Calculated properties

Cs3Ag3Sb2 (space group R-3m) by r2SCAN+rVV10 → magnetic moment 0.00 μB per formula unit
Pt2PbSn3 (space group Pn-3m) by r²SCAN → magnetic moment 0.00 μB per formula unit
Ti8TaTlSi2C6 (space group P-3m1) by r²SCAN → magnetic moment 0.00 μB per formula unit
Sr6Sb2AsS (space group P21/c) by r2SCAN+rVV10 → magnetic moment 0.99 μB per formula unit
NiGaGe (space group F-43m) by PBEsol → magnetic moment 0.00 μB per formula unit
Y2ZrZn (space group P4/mmm) by r²SCAN → magnetic moment 0.00 μB per formula unit
RbCl5 (space group Fmm2) by r²SCAN → magnetic moment 0.00 μB per formula unit
Cu2CdSiSe4 (space group I-42m) by r²SCAN → magnetic moment 0.00 μB per formula unit
W2MnCo3Ga2 (space group I4mm) by PBEsol (remark: another spin order may be lower) → magnetic moment 1.07 μB per formula unit
BaGa2H2 (space group P-3m1) by r2SCAN+rVV10 → magnetic moment 0.00 μB per formula unit
Co2PtNi2 (space group C2/m) by PBEsol → magnetic moment 5.13 μB per formula unit
Cu4O3 (space group I41/amd) by WC (remark: other calculations of this phase find no net moment) → magnetic moment 0.67 μB per formula unit
CaNiMoO6 (space group P312) by r2SCAN+U → magnetic moment 0.00 μB per formula unit
CdAlAsSe (space group R3m) by r²SCAN → magnetic moment 0.00 μB per formula unit
Tc4Fe3Ga2 (space group P-1) by r²SCAN → magnetic moment 0.00 μB per formula unit
Eu2IBr3 (space group P63mc) by r2SCAN+rVV10 → magnetic moment 14.00 μB per formula unit
NaOH (space group P213) by r²SCAN → magnetic moment 0.00 μB per formula unit
Sc3CuAl3Si2 (space group P-62m) by r²SCAN → magnetic moment 0.00 μB per formula unit
Pt2NiGa (space group P4/mmm) by r²SCAN → magnetic moment 0.87 μB per formula unit
CuCl3 (space group C2/m) by LDA (remark: not the ground state) → magnetic moment 1.83 μB per formula unit
Ta2FeCAs (space group Cmcm) by r²SCAN → magnetic moment 0.00 μB per formula unit
RhIrAl2 (space group Fm-3m) by r²SCAN → magnetic moment 0.00 μB per formula unit
MnMoP2 (space group P-3m1) by PBEsol (remark: another spin order may be lower) → magnetic moment 1.39 μB per formula unit
Cs2AlVTe4 (space group C2) by LDA (remark: another spin order may be lower) → magnetic moment 2.0 μB per formula unit
NiV2Br6 (space group R-3) by r2SCAN+rVV10 (remark: the magnetic order is undecided) → magnetic moment 0.00 μB per formula unit
Rb4Hf2(O2)F10 (space group C2/m) by r2SCAN+rVV10 → magnetic moment 0.00 μB per formula unit
LiSbO2 (space group Pbcn) by r2SCAN+rVV10 → magnetic moment 0.00 μB per formula unit
K4NaTlO4 (space group I222) by r²SCAN → magnetic moment 0.00 μB per formula unit
TlLa2Cl7 (space group C2/m) by HSE06 → magnetic moment 0.00 μB per formula unit
YMn4Ga8 (space group I4/mmm) by PBE (remark: other calculations of this phase find no net moment) → magnetic moment 8.75 μB per formula unit
MnS5F (space group P1) by LDA (remark: other calculations of this phase find no net moment) → magnetic moment 3.62 μB per formula unit
Cs2Cu(SH)S (space group C2/m) by r2SCAN+rVV10 → magnetic moment 0.00 μB per formula unit